{"compound": "hexagonal Mo2 S4 Se2 W1", "space_group": "#187", "method": "r2SCAN+rVV10 shifted to the HSE06 gap", "refractive index at long wavelengths": 3.45, "electronic permittivity": 11.9, "refractive index at 589 nm": 4.21, "birefringence at long wavelengths": 0.782, "birefringence at 589 nm": 1.454, "onset of direct absorption at 1 per μm [eV]": 1.89}
{"compound": "monoclinic Rb2BiPuS4 (rubidium bismuth plutonium sulfide)", "space_group": "#10", "method": "r2SCAN+rVV10 shifted to the HSE06 gap", "refractive index at long wavelengths": 2.31, "electronic permittivity": 5.33, "refractive index at 589 nm": 2.42, "birefringence at long wavelengths": 0.193, "birefringence at 589 nm": 0.246, "onset of direct absorption at 1 per μm [eV]": 2.82}
{"compound": "trigonal Ba3 Mg1 O8 Si2", "space_group": "#147", "method": "r2SCAN shifted to the HSE06 gap", "refractive index at long wavelengths": 1.78, "electronic permittivity": 3.16, "refractive index at 589 nm": 1.80, "birefringence at long wavelengths": 0.013, "birefringence at 589 nm": 0.014, "Abbe number": 59}
{"compound": "YCu4Co3O12", "space_group": "Im-3", "method": "r2SCAN+U shifted to the HSE06 gap", "refractive index at long wavelengths": 3.38, "electronic permittivity": 11.4, "refractive index at 589 nm": 4.82, "onset of direct absorption at 1 per μm [eV]": 2.20, "calculated onset above band gap [eV]": 0.20, "onset of direct absorption at 10 per μm [eV]": 2.23}